NiRhSc2 (space group P4/mmm, tetragonal); MACE-MPA-0 (machine-learned potential) (remark: without LO-TO splitting); highest phonon wavenumber at q = 0 (without LO–TO splitting) 254 1/cm
BaAs2O6 (space group C2/c, monoclinic), O_i center; r2SCAN with HSE06 band edges; (2+/+) charge transition level above the VBM 0.56 eV; (2+/+) charge transition level below the CBM 4.44 eV; (+/0) charge transition level above the VBM 1.54 eV; (+/0) charge transition level below the CBM 3.46 eV; (0/-) charge transition level above the VBM 2.36 eV; (0/-) charge transition level below the CBM 2.64 eV
C9H14O3 (space group P-1); r2SCAN+rVV10; elastic tensor component C45 -0.2 GPa; elastic tensor component C46 -0.7 GPa; elastic tensor component C56 -2.3 GPa
AuAg4Mg (space group C2/m, monoclinic); r2SCAN; elastic tensor component C46 -0.8 GPa
LaPd2SbP (space group P4/nmm); r2SCAN; a-axis length 4.520 angstrom; lattice parameter c 10.04 angstrom; ρ_calc 8.162 g/cm³; mean nearest-neighbor separation 2.690 angstrom; mean nearest-neighbour (NN) distance of phosphorus for a coordination number of 4 2.451 angstrom
FeSi-type AlPt, strained +2.25% in shear between [110] and [001]; LDA; density of states N(E) averaged over approximately EF ± 0.2 eV 0.199 states/eV per atom; E_strain 1.828 meV/atom; shearing stress 1.819 GPa
Y(0001)/monolayer WSe2; r2SCAN+rVV10 with HSE06 band edges (remark: this method failed a lab check: a barrier's change between two contacts, against spectra); Ec − EF at the interface 0.847 eV; EF − Ev at the interface 0.903 eV
Zn2RaP2 (space group P-3m1, trigonal); r2SCAN; reciprocal of the direction-averaged inverse hole effective mass 0.234 m₀
SrBaSb2 (space group Cm, monoclinic), Mössbauer signal from 121Sb nuclei; r2SCAN+rVV10; average isomer shift relative to InSb 0.48 mm/s
PdPt4Cr (space group Pmmm, orthorhombic); BLYP; magnetization M 0.3 μB/atom
boron subphosphide (B6P) (space group R-3m, rhombohedral), C_P center, growth conditions giving the lowest defect formation energy; r2SCAN with HSE06 band edges; defect formation energy at mid-gap 0.54 eV
Ba2MgSe3 (space group Pnma), at 300 K; r2SCAN+rVV10; phonon thermal conductivity along the a axis 1.6 W/m-K; κph ∥ b 2.5 W/m-K; κph ∥ c 1.2 W/m-K
Sn6Fe6Dy (space group Cmcm, orthorhombic), Mössbauer signal from 119Sn nuclei; r2SCAN; mean IS (vs. CaSnO3 or SnO2) 1.77 mm/s
CuMnSc2C (space group P4/mmm, tetragonal); r2SCAN; unscreened Drude plasma energy 2.83 eV; position of the lowest plasmon resonance 14.26 eV; solar absorptivity of the opaque material 51 %; visible light transmission (VLT) through a 10 nm film 36 %; width of the hyperbolic frequency range 0.00 eV; mean imaginary dielectric constant ε₂ due to interband transitions at wavelengths of 800 to 2500 nm 24
Y3PO3 (space group C2/m); r2SCAN; band-gap shift per unit pressure 18.5 meV/GPa; calculated band gap volume deformation potential -1.95 eV; calculated derivative of the smallest direct gap with respect to ln V 0.35 eV; bulk modulus under hydrostatic loading 105 GPa
AuPtLa4 (space group P2_1/m, monoclinic); r2SCAN; elastic tensor component C46 -4.3 GPa
Al3NiCa2(10-10) slab (space group P6_3/mmc, hexagonal), top layer Ca2Al, then 2 Al; r2SCAN; outward relaxation of surface Al atoms relative to the slab center 0.01 angstrom; outward relaxation of surface Ca atoms relative to the slab center 0.11 angstrom
Rb2O2H2SeCl4 (space group Cmc2_1, orthorhombic); r2SCAN (remark: signs depend on the cell's orientation); nonlinear optical coefficient d32 -1.85 pm/V; nonlinear optical coefficient d31 -1.43 pm/V; nonlinear optical coefficient d33 0.38 pm/V
Mg4TiN4 (space group P-1), Al on Ti's site; HSE06 (remark: further charges may be stable); (0/-) charge transition level above the VBM 0.79 eV; (0/-) charge transition level below the CBM 1.99 eV
nowackiite (Zn3Cu6As4S12), (11-20) surface plane, top layer S, then Cu and ZnS, from the bulk band edges; r2SCAN; surface electron affinity χ 4.3 eV
PtMnAsO6 (space group C2/c, monoclinic); r2SCAN+U; Mn-site μ_spin magnitude (incl. SOC) 3.58 Bohr magnetons; net spin magnetisation including spin-orbit coupling 4.01 μB per formula unit
WBaS4 (space group I4_1/a, tetragonal); r2SCAN+rVV10 shifted to the HSE06 gap; calculated offset of the absorption onset above the band gap 0.08 eV; photon energy hν at the 10 per micron onset of direct absorption 2.80 eV; α at 589 nm (direct transitions only) 0.00 per μm; ideal solar cell efficiency η (thickness L = 0.5 μm, direct absorption) 14.5 %
La3Au3Bi4 (space group I-43d), Ba on Au's site, in the growth that favours it most; r2SCAN+rVV10 with HSE06 band edges; E_form at the VBM (q = +1) 4.40 eV; E_form at the VBM (q = 0) 5.17 eV
CuP2MoSe6 (space group C2, monoclinic); vdW-DF; calculated VBM–CBM gap 0.2 eV